When Co₅Ni (space group P2/m) is calculated with r2SCAN+rVV10, the unit cell volume is 63.62 Å³ and the number of atoms in the cell is 6. We ran HISS on C₄HfTa₃ (space group Cmmm) and found that its volume of the conventional unit cell is 179.4 Å³, its number of atoms in the cell is 16 and its volume per atom is 11.21 Å³. When Na2Mg2AsSb (space group P4mm) is calculated with PBEsol, the volume of the unit cell is 149.1 Å³, the number of formula units Z is 1 and the volume per atom is 24.85 Å³. When Co2InGa (space group P4/mmm) is calculated with r²SCAN, the volume of the conventional unit cell is 54.04 Å³ and the number of formula units Z is 1. When Si₂Ta₃W (space group Fmm2) is calculated with PBEsol, the unit cell volume is 370.2 Å³, the number of formula units Z is 4 and the volume per atom is 15.42 Å³. We ran r²SCAN on chalcopyrite copper indium selenide and found that its unit cell volume (16 atoms) is 392.5 Å³ and its volume per atom is 24.53 Å³. When Na2Fe3F8 (space group R3m) is calculated with PBE, the volume of the unit cell (hexagonal axes) is 513.6 Å³ and the number of formula units Z is 3. We ran r²SCAN on Zr2MoAl (space group P4/mmm) and found that its conventional cell volume (Z = 1) is 76.36 Å³.